| crystal | symmetry | system | functional | remark | result |
|---|---|---|---|---|---|
| B6 Ga1 Ni20 Zn2 | Fm-3m, #225 | - | r²SCAN | - | shear modulus G 91 GPa; Young's modulus (Y) 242 GPa |
| rubidium hydride | R3m, #160 | at the lattice parameters of CsH | GGA-PBEsol | without LO-TO splitting | ω_max(Γ) 654 cm⁻¹ |